Computed values

When PtSi$_3$P$_2$ in P1, No. 1 is calculated with DFT (r2SCAN), the C$_v$(50 K) is 15.6 J/(mol K), the C$_v$(100 K) is 48.6 J/(mol K), the C$_v$(200 K) is 99.0 J/(mol K), the C$_v$(298 K) is 121.8 J/(mol K), the C$_v$(600 K) is 141.6 J/(mol K) and the C$_v$(1000 K) is 147.0 J/(mol K). We ran DFT (r2SCAN) on Sc2Ni2Ge3 in Cmcm and found that its energy above the convex hull is 16 meV atom⁻¹, its crystal binding energy relative to isolated atoms is 4.86 eV atom⁻¹, its DOS at the Fermi level is 0.45 per eV per atom, its unrenormalised electronic heat capacity coefficient is 7.35 mJ/(mol K²) and its density is 6.42 g/cm³. When KRuO$_3$ in R$\bar{3}$, No. 148 ((0001) plane strained biaxially by +4.5%, remaining dimensions unchanged) is calculated with PBEsol+DMFT, the electronic specific heat coefficient is 4.235 mJ/(mol K²). When WK2Br6 in I4/m is calculated with r2SCAN+U+rVV10, the 50 K vibrational entropy is 86.4 J/(mol K), the 100 K vibrational entropy is 192.6 J/(mol K), the 200 K vibrational entropy is 330.3 J/(mol K), the 298 K vibrational entropy is 415.8 J/(mol K), the 600 K vibrational entropy is 570.6 J/(mol K) and the 1000 K vibrational entropy is 684.9 J/(mol K). We ran DFT (r2SCAN) on Cu$_6$ZnGa$_2$ in C2/m, No. 12 and found that its energy above the convex hull is 28 meV atom⁻¹, its crystal binding energy relative to isolated atoms is 3.48 eV atom⁻¹, its DOS at the Fermi level is 0.26 per eV per atom, its unrenormalised electronic heat capacity coefficient is 5.58 mJ/(mol K²) and its density is 8.76 g/cm³. We ran PBEsol+DMFT on Ti$_7$Co$_6$ in R$\bar{3}$m, No. 166 and found that its electronic specific heat coefficient is 40.74 mJ/(mol K²). We ran PBEsol+DMFT on BaCrNiAs$_2$ in I$\bar{4}$m2, No. 119 (pressure: 4 GPa) and found that its electronic specific heat coefficient is 34.030 mJ/(mol K²). We ran DFT (r2SCAN) on SmCuGa3 in I4mm and found that its energy above the convex hull is 0.0 meV atom⁻¹, its DOS at the Fermi level is 0.25 per eV per atom, its unrenormalised electronic heat capacity coefficient is 2.90 mJ/(mol K²) and its density is 7.81 g/cm³. When Ni4DySi in Cmmm is calculated with DFT (r2SCAN), the energy above the convex hull is 0.0 meV atom⁻¹, the DOS at the Fermi level is 0.58 per eV per atom, the unrenormalised electronic heat capacity coefficient is 8.28 mJ/(mol K²) and the density is 8.91 g/cm³. We ran DFT (r2SCAN) on ScTa$_2$Fe$_3$ in P4/mmm, No. 123 and found that its energy above the convex hull is 75 meV atom⁻¹, its crystal binding energy relative to isolated atoms is 5.70 eV atom⁻¹, its DOS at the Fermi level is 0.51 per eV per atom, its unrenormalised electronic heat capacity coefficient is 7.20 mJ/(mol K²), its density is 10.83 g/cm³ and its ΔE$_f$ with SOC is -0.053 eV atom⁻¹. We ran DFT (r2SCAN) on La$_3$Ni$_8$Au in R3m, No. 160 and found that its energy above the convex hull is 80 meV atom⁻¹, its crystal binding energy relative to isolated atoms is 4.65 eV atom⁻¹, its DOS at the Fermi level is 0.54 per eV per atom, its unrenormalised electronic heat capacity coefficient is 15.1 mJ/(mol K²), its density is 9.70 g/cm³ and its ΔE$_f$ with SOC is -0.281 eV atom⁻¹. When La$_4$HfAs$_5$ in I4, No. 79 is calculated with r2SCAN+rVV10, the energy above the convex hull is 60 meV atom⁻¹, the crystal binding energy relative to isolated atoms is 5.53 eV atom⁻¹, the DOS at the Fermi level is 0.23 per eV per atom, the unrenormalised electronic heat capacity coefficient is 5.5 mJ/(mol K²), the density is 6.79 g/cm³ and the ΔE$_f$ with SOC is -1.644 eV atom⁻¹. When K$_3$BaCe$_2$O$_6$ in C2/m, No. 12 is calculated with r2SCAN+U, the energy above the convex hull is 0.0 meV atom⁻¹, the DOS at the Fermi level is 0.76 per eV per atom, the unrenormalised electronic heat capacity coefficient is 21.4 mJ/(mol K²) and the density is 4.73 g/cm³. When Sc$_2$Pd$_4$In$_3$ in P$\bar{3}$m1, No. 164 is calculated with DFT (r2SCAN), the energy above the convex hull is 59 meV atom⁻¹, the crystal binding energy relative to isolated atoms is 4.27 eV atom⁻¹, the DOS at the Fermi level is 0.42 per eV per atom, the unrenormalised electronic heat capacity coefficient is 8.82 mJ/(mol K²) and the density is 8.77 g/cm³. We ran DFT (PBEsol) on silver aluminum diselenide (AgAlSe2) in P4$_2$/m, No. 84 and found that its S(298.15 K) is 163.68 J/(mol K). We ran DFT (r2SCAN) on EuHg$_3$ in P6$_3$/mmc, No. 194 and found that its energy above the convex hull is 0.0 meV atom⁻¹, its crystal binding energy relative to isolated atoms is 1.37 eV atom⁻¹, its DOS at the Fermi level is 0.57 per eV per atom, its unrenormalised electronic heat capacity coefficient is 5.40 mJ/(mol K²), its density is 12.06 g/cm³ and its ΔE$_f$ with SOC is -0.512 eV atom⁻¹. When VMnRuGa in F$\bar{4}$3m, No. 216 is calculated with DFT (r2SCAN), the energy above the convex hull is 90 meV atom⁻¹, the crystal binding energy relative to isolated atoms is 4.60 eV atom⁻¹, the DOS at the Fermi level is 0.42 per eV per atom, the unrenormalised electronic heat capacity coefficient is 4.00 mJ/(mol K²) and the density is 8.64 g/cm³. When Sc$_2$NiPt in P4/mmm, No. 123 is calculated with DFT (r2SCAN), the energy above the convex hull is 12 meV atom⁻¹, the crystal binding energy relative to isolated atoms is 5.49 eV atom⁻¹, the DOS at the Fermi level is 0.61 per eV per atom, the unrenormalised electronic heat capacity coefficient is 5.80 mJ/(mol K²), the density is 8.51 g/cm³ and the ΔE$_f$ with SOC is -0.885 eV atom⁻¹. We ran PBEsol+DMFT on the (001) surface plane of NiSbTe in P2$_1$3, No. 198 (9.4 Å thick layer) and found that its electronic specific heat coefficient is 4.458 mJ/(mol K²). We ran PBEsol+DMFT on ZrZnNi$_4$ in F$\bar{4}$3m, No. 216 (pressure: 2.5 GPa) and found that its electronic specific heat coefficient is 10.320 mJ/(mol K²). When Sr$_2$MnTaO$_6$ in P2$_1$/c, No. 14 is calculated with r2SCAN+U, the C$_v$(50 K) is 39 J/(mol K), the C$_v$(100 K) is 96 J/(mol K), the C$_v$(200 K) is 167 J/(mol K), the C$_v$(298 K) is 200 J/(mol K), the C$_v$(600 K) is 234 J/(mol K) and the C$_v$(1000 K) is 244 J/(mol K). When Y$_2$ScZn in P4mm, No. 99 is calculated with DFT (r2SCAN), the energy above the convex hull is 58 meV atom⁻¹, the crystal binding energy relative to isolated atoms is 3.59 eV atom⁻¹, the DOS at the Fermi level is 0.88 per eV per atom, the unrenormalised electronic heat capacity coefficient is 8.28 mJ/(mol K²) and the density is 4.62 g/cm³. We ran r2SCAN+rVV10 on Cs$_3$Fe$_2$S$_4$ in Pnma, No. 62 and found that its C$_v$(50 K) is 91.8 J/(mol K), its C$_v$(100 K) is 148.5 J/(mol K), its C$_v$(200 K) is 195.3 J/(mol K), its C$_v$(298 K) is 209.7 J/(mol K), its C$_v$(600 K) is 220.5 J/(mol K) and its C$_v$(1000 K) is 223.2 J/(mol K). We ran DFT (r2SCAN) on Ag$_4$Al$_3$ in Immm, No. 71 and found that its energy above the convex hull is 11 meV atom⁻¹, its crystal binding energy relative to isolated atoms is 3.22 eV atom⁻¹, its DOS at the Fermi level is 0.24 per eV per atom, its unrenormalised electronic heat capacity coefficient is 3.99 mJ/(mol K²) and its density is 7.44 g/cm³. We ran PBEsol+DMFT on Ti2InN in P63/mmc and found that its electronic specific heat coefficient is 6.832 mJ/(mol K²). When Ca$_5$Rh$_2$Ag$_2$ in Cmce, No. 64 is calculated with DFT (r2SCAN), the energy above the convex hull is 60 meV atom⁻¹, the crystal binding energy relative to isolated atoms is 3.29 eV atom⁻¹, the DOS at the Fermi level is 0.47 per eV per atom, the unrenormalised electronic heat capacity coefficient is 10.08 mJ/(mol K²) and the density is 4.51 g/cm³. When Co$_2$Pt$_2$Ni$_7$ in C2/m, No. 12 is calculated with PBEsol+DMFT, the electronic specific heat coefficient is 195.5 mJ/(mol K²). When Ti$_4$Ta$_2$Ga$_3$C$_3$ in C2/c, No. 15 is calculated with DFT (r2SCAN), the energy above the convex hull is 0.0 meV atom⁻¹, the crystal binding energy relative to isolated atoms is 6.30 eV atom⁻¹, the DOS at the Fermi level is 0.35 per eV per atom, the unrenormalised electronic heat capacity coefficient is 10.0 mJ/(mol K²), the density is 8.04 g/cm³ and the ΔE$_f$ with SOC is -0.798 eV atom⁻¹. We ran DFT (r2SCAN) on MgPd$_{12}$Ga$_3$ in P4/mmm, No. 123 and found that its energy above the convex hull is 51 meV atom⁻¹, its crystal binding energy relative to isolated atoms is 4.16 eV atom⁻¹, its DOS at the Fermi level is 0.85 per eV per atom, its unrenormalised electronic heat capacity coefficient is 32.2 mJ/(mol K²) and its density is 10.6 g/cm³. When ZrFe$_4$P$_2$ in P4$_2$/mnm, No. 136 is calculated with DFT (r2SCAN), the 50 K vibrational entropy is 12.6 J/(mol K), the 100 K vibrational entropy is 51.8 J/(mol K), the 200 K vibrational entropy is 129.5 J/(mol K), the 298 K vibrational entropy is 188.3 J/(mol K), the 600 K vibrational entropy is 303.1 J/(mol K) and the 1000 K vibrational entropy is 390.6 J/(mol K). We ran PBEsol+DMFT on NbMnCoGa in F$\bar{4}$3m, No. 216 and found that its electronic specific heat coefficient is 1.464 mJ/(mol K²). We ran DFT (r2SCAN) on Pd$_2$RuTe$_2$ in Ibam, No. 72 and found that its energy above the convex hull is 84 meV atom⁻¹, its crystal binding energy relative to isolated atoms is 4.07 eV atom⁻¹, its DOS at the Fermi level is 0.47 per eV per atom, its unrenormalised electronic heat capacity coefficient is 5.50 mJ/(mol K²), its density is 9.69 g/cm³ and its ΔE$_f$ with SOC is -0.248 eV atom⁻¹.